DFT results

cubic Rb2NaFeF6 in Fm-3m, No. 225; r2SCAN+U; entropy of lattice vibrations at 50 K: 30 J/(mol K); entropy of lattice vibrations at 100 K: 97 J/(mol K); entropy of lattice vibrations at 200 K: 212 J/(mol K); entropy of lattice vibrations at 298 K: 296 J/(mol K); entropy of lattice vibrations at 600 K: 459 J/(mol K); entropy of lattice vibrations at 1000 K: 584 J/(mol K)
In(TeO3)Cl in P21/c; r2SCAN+rVV10; entropy of lattice vibrations at 50 K: 14.4 J/(mol K); entropy of lattice vibrations at 100 K: 46.2 J/(mol K); entropy of lattice vibrations at 200 K: 105.0 J/(mol K); entropy of lattice vibrations at 298 K: 150.0 J/(mol K); entropy of lattice vibrations at 600 K: 243.0 J/(mol K); entropy of lattice vibrations at 1000 K: 316.8 J/(mol K)
CuCr3O8 in C2/m; r2SCAN+U; entropy of lattice vibrations at 50 K: 12 J/(mol K); entropy of lattice vibrations at 100 K: 50 J/(mol K); entropy of lattice vibrations at 200 K: 140 J/(mol K); entropy of lattice vibrations at 298 K: 218 J/(mol K); entropy of lattice vibrations at 600 K: 391 J/(mol K); entropy of lattice vibrations at 1000 K: 535 J/(mol K)
trigonal BaPdRhO6 in P312, No. 149; r2SCAN meta-GGA; entropy of lattice vibrations at 50 K: 21.6 J/(mol K); entropy of lattice vibrations at 100 K: 57.6 J/(mol K); entropy of lattice vibrations at 200 K: 128.7 J/(mol K); entropy of lattice vibrations at 298 K: 190.8 J/(mol K); entropy of lattice vibrations at 600 K: 325.8 J/(mol K); entropy of lattice vibrations at 1000 K: 434.7 J/(mol K)
trigonal AgScS2 in P-3m1, No. 164; r2SCAN meta-GGA; entropy of lattice vibrations at 50 K: 23.2 J/(mol K); entropy of lattice vibrations at 100 K: 53.2 J/(mol K); entropy of lattice vibrations at 200 K: 104.0 J/(mol K); entropy of lattice vibrations at 298 K: 139.2 J/(mol K); entropy of lattice vibrations at 600 K: 206.4 J/(mol K); entropy of lattice vibrations at 1000 K: 256.4 J/(mol K)
orthorhombic chromium trioxide (CrO3) in Ama2, No. 40; r2SCAN+rVV10; entropy of lattice vibrations at 50 K: 14.0 J/(mol K); entropy of lattice vibrations at 100 K: 32.8 J/(mol K); entropy of lattice vibrations at 200 K: 65.2 J/(mol K); entropy of lattice vibrations at 298 K: 90.4 J/(mol K); entropy of lattice vibrations at 600 K: 146.0 J/(mol K); entropy of lattice vibrations at 1000 K: 192.8 J/(mol K) [measured: standard entropy = 72 J/(mol K) (298 K)]
cubic HfFeRhAl in F-43m, No. 216; r2SCAN meta-GGA; entropy of lattice vibrations at 50 K: 5.6 J/(mol K); entropy of lattice vibrations at 100 K: 27.6 J/(mol K); entropy of lattice vibrations at 200 K: 74.8 J/(mol K); entropy of lattice vibrations at 298 K: 109.6 J/(mol K); entropy of lattice vibrations at 600 K: 175.6 J/(mol K); entropy of lattice vibrations at 1000 K: 226.0 J/(mol K)
trigonal ordered Cs1.5Na0.5CrO4 in P-3m1, No. 164; r2SCAN meta-GGA; entropy of lattice vibrations at 50 K: 39.2 J/(mol K); entropy of lattice vibrations at 100 K: 89.6 J/(mol K); entropy of lattice vibrations at 200 K: 162.4 J/(mol K); entropy of lattice vibrations at 298 K: 213.5 J/(mol K); entropy of lattice vibrations at 600 K: 318.5 J/(mol K); entropy of lattice vibrations at 1000 K: 403.2 J/(mol K)
monoclinic Cs2Th(NO3)6 in P2_1/c, No. 14; r2SCAN meta-GGA; entropy of lattice vibrations at 50 K: 111 J/(mol K); entropy of lattice vibrations at 100 K: 256 J/(mol K); entropy of lattice vibrations at 200 K: 475 J/(mol K); entropy of lattice vibrations at 298 K: 632 J/(mol K); entropy of lattice vibrations at 600 K: 977 J/(mol K); entropy of lattice vibrations at 1000 K: 1277 J/(mol K)
monoclinic La2SiO4(CN2) in P2_1/c, No. 14; r2SCAN meta-GGA; entropy of lattice vibrations at 50 K: 15 J/(mol K); entropy of lattice vibrations at 100 K: 55 J/(mol K); entropy of lattice vibrations at 200 K: 133 J/(mol K); entropy of lattice vibrations at 298 K: 196 J/(mol K); entropy of lattice vibrations at 600 K: 334 J/(mol K); entropy of lattice vibrations at 1000 K: 450 J/(mol K)
RbNF6 in R-3; r2SCAN meta-GGA; entropy of lattice vibrations at 50 K: 40.0 J/(mol K); entropy of lattice vibrations at 100 K: 85.6 J/(mol K); entropy of lattice vibrations at 200 K: 158.4 J/(mol K); entropy of lattice vibrations at 298 K: 216.0 J/(mol K); entropy of lattice vibrations at 600 K: 338.4 J/(mol K); entropy of lattice vibrations at 1000 K: 436.0 J/(mol K)
ZnC2S2O6F6 in R-3; r2SCAN+rVV10; entropy of lattice vibrations at 50 K: 46 J/(mol K); entropy of lattice vibrations at 100 K: 117 J/(mol K); entropy of lattice vibrations at 200 K: 236 J/(mol K); entropy of lattice vibrations at 298 K: 333 J/(mol K); entropy of lattice vibrations at 600 K: 554 J/(mol K); entropy of lattice vibrations at 1000 K: 746 J/(mol K)
orthorhombic calcium scandate (CaSc2O4) in Cmcm, No. 63; r2SCAN meta-GGA; entropy of lattice vibrations at 50 K: 3.5 J/(mol K); entropy of lattice vibrations at 100 K: 20.3 J/(mol K); entropy of lattice vibrations at 200 K: 72.1 J/(mol K); entropy of lattice vibrations at 298 K: 121.1 J/(mol K); entropy of lattice vibrations at 600 K: 227.5 J/(mol K); entropy of lattice vibrations at 1000 K: 312.9 J/(mol K)
orthorhombic BaSrSn in Pnma, No. 62; r2SCAN meta-GGA; entropy of lattice vibrations at 50 K: 35.4 J/(mol K); entropy of lattice vibrations at 100 K: 76.2 J/(mol K); entropy of lattice vibrations at 200 K: 124.8 J/(mol K); entropy of lattice vibrations at 298 K: 153.9 J/(mol K); entropy of lattice vibrations at 600 K: 205.8 J/(mol K); entropy of lattice vibrations at 1000 K: 243.9 J/(mol K)
tetragonal yttrium orthovanadate (YVO4) in I4_1/amd, No. 141; r2SCAN meta-GGA; entropy of lattice vibrations at 50 K: 5.4 J/(mol K); entropy of lattice vibrations at 100 K: 26.4 J/(mol K); entropy of lattice vibrations at 200 K: 75.0 J/(mol K); entropy of lattice vibrations at 298 K: 115.2 J/(mol K); entropy of lattice vibrations at 600 K: 202.2 J/(mol K); entropy of lattice vibrations at 1000 K: 273.6 J/(mol K)
monoclinic K2MgSn2S6 in C2/m, No. 12; r2SCAN+rVV10; entropy of lattice vibrations at 50 K: 32 J/(mol K); entropy of lattice vibrations at 100 K: 104 J/(mol K); entropy of lattice vibrations at 200 K: 239 J/(mol K); entropy of lattice vibrations at 298 K: 336 J/(mol K); entropy of lattice vibrations at 600 K: 518 J/(mol K); entropy of lattice vibrations at 1000 K: 657 J/(mol K)
monoclinic CoZr2S4 in Cm, No. 8; r2SCAN meta-GGA; entropy of lattice vibrations at 50 K: 14.0 J/(mol K); entropy of lattice vibrations at 100 K: 51.8 J/(mol K); entropy of lattice vibrations at 200 K: 130.2 J/(mol K); entropy of lattice vibrations at 298 K: 189.0 J/(mol K); entropy of lattice vibrations at 600 K: 303.8 J/(mol K); entropy of lattice vibrations at 1000 K: 391.3 J/(mol K)
Be2GeSiP4 in I-4; r2SCAN meta-GGA; entropy of lattice vibrations at 50 K: 5.6 J/(mol K); entropy of lattice vibrations at 100 K: 28.0 J/(mol K); entropy of lattice vibrations at 200 K: 87.2 J/(mol K); entropy of lattice vibrations at 298 K: 141.6 J/(mol K); entropy of lattice vibrations at 600 K: 261.6 J/(mol K); entropy of lattice vibrations at 1000 K: 359.2 J/(mol K)
tetragonal Mn3O2F4 in P4_2/mnm, No. 136; r2SCAN+U; entropy of lattice vibrations at 50 K: 9.9 J/(mol K); entropy of lattice vibrations at 100 K: 45.0 J/(mol K); entropy of lattice vibrations at 200 K: 125.1 J/(mol K); entropy of lattice vibrations at 298 K: 191.7 J/(mol K); entropy of lattice vibrations at 600 K: 332.1 J/(mol K); entropy of lattice vibrations at 1000 K: 442.8 J/(mol K)
KIn(TeO3)2 in Pnma; r2SCAN meta-GGA; entropy of lattice vibrations at 50 K: 28 J/(mol K); entropy of lattice vibrations at 100 K: 85 J/(mol K); entropy of lattice vibrations at 200 K: 182 J/(mol K); entropy of lattice vibrations at 298 K: 256 J/(mol K); entropy of lattice vibrations at 600 K: 409 J/(mol K); entropy of lattice vibrations at 1000 K: 531 J/(mol K)
orthorhombic tin(II) bromide (SnBr2) in Pnma, No. 62; r2SCAN+rVV10; entropy of lattice vibrations at 50 K: 33.0 J/(mol K); entropy of lattice vibrations at 100 K: 71.7 J/(mol K); entropy of lattice vibrations at 200 K: 119.4 J/(mol K); entropy of lattice vibrations at 298 K: 148.5 J/(mol K); entropy of lattice vibrations at 600 K: 200.1 J/(mol K); entropy of lattice vibrations at 1000 K: 238.2 J/(mol K) [measured: standard entropy = 146 J/(mol K)]
Rh2O3(II)-type indium oxide (In2O3); r2SCAN meta-GGA; entropy of lattice vibrations at 50 K: 6.5 J/(mol K); entropy of lattice vibrations at 100 K: 25.5 J/(mol K); entropy of lattice vibrations at 200 K: 67.5 J/(mol K); entropy of lattice vibrations at 298 K: 103.5 J/(mol K); entropy of lattice vibrations at 600 K: 180.5 J/(mol K); entropy of lattice vibrations at 1000 K: 242.0 J/(mol K) [measured: In2O3 (Ia-3): standard entropy = 24.9 cal/(mol K) (298 K)]
rhombohedral ordered In0.25Al0.75BO3 in R32, No. 155; r2SCAN meta-GGA; entropy of lattice vibrations at 50 K: 1.5 J/(mol K); entropy of lattice vibrations at 100 K: 9.0 J/(mol K); entropy of lattice vibrations at 200 K: 32.5 J/(mol K); entropy of lattice vibrations at 298 K: 57.0 J/(mol K); entropy of lattice vibrations at 600 K: 119.0 J/(mol K); entropy of lattice vibrations at 1000 K: 175.0 J/(mol K)
monoclinic NiGa2Cl8 in C2/c, No. 15; r2SCAN+U+rVV10; entropy of lattice vibrations at 50 K: 54 J/(mol K); entropy of lattice vibrations at 100 K: 141 J/(mol K); entropy of lattice vibrations at 200 K: 278 J/(mol K); entropy of lattice vibrations at 298 K: 375 J/(mol K); entropy of lattice vibrations at 600 K: 558 J/(mol K); entropy of lattice vibrations at 1000 K: 696 J/(mol K)